Computed values

Q: What does r2SCAN meta-GGA give for delafossite copper indium oxide (space group R-3m, rhombohedral)?
A: The ⟨mh*⟩ (r²SCAN) is 2.73 m_0, the electron DOS mass is 0.50 m_0, the electron effective mass in the lightest direction is 0.48 m_0, the electron effective mass in the heaviest direction is 0.56 m_0, the energy separation to the next conduction band at the CBM is 3.81 eV and the hole DOS mass is 13.14 m_0.

Task: estimate the a calculation of effective masses (r2SCAN on HSE06's structure, without spin-orbit coupling) result for CaO2Sr (space group R-3m, rhombohedral).
Answer: ⟨mh*⟩ (r²SCAN) 1.48 m_0, electron DOS mass 1.27 m_0, electron effective mass in the lightest direction 0.54 m_0, electron effective mass in the heaviest direction 0.56 m_0, energy separation to the next conduction band at the CBM 3.48 eV and hole DOS mass 2.76 m_0

Q: What does a calculation of effective masses (r2SCAN on HSE06's structure, without spin-orbit coupling) give for NaAlSe2 (space group I-42d)?
A: The ⟨mh*⟩ (r²SCAN) is 1.12 m_0, the electron DOS mass is 0.25 m_0, the electron effective mass in the lightest direction is 0.25 m_0, the electron effective mass in the heaviest direction is 0.26 m_0, the energy separation to the next conduction band at the CBM is 0.70 eV and the hole DOS mass is 1.14 m_0.

Task: estimate the a calculation of effective masses (r2SCAN on HSE06's structure, without spin-orbit coupling) result for BiNbO6Sr2 (space group Pc, monoclinic).
Answer: ⟨mh*⟩ (r²SCAN) 1.14 m_0, electron DOS mass 1.38 m_0, electron effective mass in the lightest direction 0.81 m_0, electron effective mass in the heaviest direction 2.59 m_0, energy separation to the next conduction band at the CBM 0.22 eV and hole DOS mass 1.94 m_0

Q: What does a calculation of effective masses (r2SCAN on HSE06's structure, without spin-orbit coupling) give for BaSrO2 (space group P63/mmc)?
A: The ⟨mh*⟩ (r²SCAN) is 1.25 m_0, the electron DOS mass is 1.59 m_0, the electron effective mass in the lightest direction is 0.61 m_0, the electron effective mass in the heaviest direction is 0.74 m_0, the energy separation to the next conduction band at the CBM is 1.08 eV and the hole DOS mass is 1.43 m_0.

Task: estimate the a calculation of effective masses (r2SCAN on HSE06's structure, without spin-orbit coupling) result for InO2Rb (space group R-3m, rhombohedral).
Answer: ⟨mh*⟩ (r²SCAN) 2.46 m_0, electron DOS mass 0.31 m_0, electron effective mass in the lightest direction 0.29 m_0, electron effective mass in the heaviest direction 0.37 m_0, energy separation to the next conduction band at the CBM 2.96 eV and hole DOS mass 11.12 m_0

Task: estimate the a calculation of effective masses (r2SCAN on HSE06's structure, without spin-orbit coupling) result for La2O4TeTh (space group P4/mmm, tetragonal).
Answer: ⟨mh*⟩ (r²SCAN) 0.67 m_0, electron DOS mass 0.73 m_0, electron effective mass in the lightest direction 0.65 m_0, electron effective mass in the heaviest direction 1.17 m_0, energy separation to the next conduction band at the CBM 0.35 eV and hole DOS mass 4.27 m_0

Task: estimate the a calculation of effective masses (r2SCAN on HSE06's structure, without spin-orbit coupling) result for Ga3MgN3 (space group P3m1, trigonal).
Answer: ⟨mh*⟩ (r²SCAN) 0.55 m_0, electron DOS mass 0.19 m_0, electron effective mass in the lightest direction 0.15 m_0, electron effective mass in the heaviest direction 0.23 m_0, energy separation to the next conduction band at the CBM 2.05 eV and hole DOS mass 2.02 m_0